First-principles data

formula	space group	system	method	remark	result
Fe4Al3Ge	P4/mmm	-	AM05	-	magnetic moment per atom 0.17 μB per atom
Sr2VO(AsO4)2	Cc	-	r2SCAN+U	-	magnetic moment per atom 0.07 μB per atom
Hf3Pt4Bi2Sb2	I-42m	holes	r2SCAN + SOC	The undoped crystal's own electrons and holes change the coefficient by 10 μV/K or more up to 10¹⁸ per cm³ at 600 K and up to 10¹⁹ at 900 K, and the second set's often at heavier doping and lower temperature too. Those values, of which some even have their sign reversed, hang on the gap, and on giving electrons and holes the same relaxation time. HSE06 gives these bands a gap of 0.71 eV	Seebeck coefficient at 900 K and a carrier concentration of 1e+18 cm⁻³ -19 uV/K; Seebeck coefficient at 900 K and a carrier concentration of 1e+19 cm⁻³ 346 uV/K; Seebeck coefficient at 900 K and a carrier concentration of 1e+20 cm⁻³ 287 uV/K; Seebeck coefficient at 900 K and a carrier concentration of 1e+21 cm⁻³ 118 uV/K
Sr2Sc2Bi2S	I4/mmm	-	r2SCAN+rVV10	-	Re ε_r at 633 nm wavelength 9.5; imaginary dielectric function ε_2(633 nm) 9.1
LiNbCl6	R-3	point defect Dy_Li	r2SCAN+rVV10 with HSE06 band edges	further charges may be stable; The perfect crystal gains by a distortion that a defect or a carrier set off in another calculation, so it is probably unstable at 0 K, and these numbers are for the undistorted form	zero-phonon energy for hole capture at a centre of charge +1 2.46 eV; lattice relaxation energy for hole capture by the +1 charge state 0.49 eV; mean phonon energy E_ph for capture of a hole by the +1 charge state 42 meV; lower bound on the Huang–Rhys factor S for hole capture in charge state +1 11.7; ΔE_b (classical, nonradiative hole capture, q = +1) 1.99 eV; vertical emission energy for radiative hole capture by the +1 state 1.97 eV
PbAl2O4	Ama2	(100) surface, ending in half a plane of PbO over AlO	DFT-r2SCAN	-	surface energy per unit area 1.07 J/m2
CoCrN2	P63mc	-	DFT-HSE06	doubtful: a missing or small moment may come from starting with too little spin, or none	frequency of the lowest Γ-point optical mode (negative values denote imaginary frequencies) 86.38 1/cm
MgLaZnIn2	I-4m2	-	r2SCAN+SOC	-	theoretical band gap E_g 0.00 eV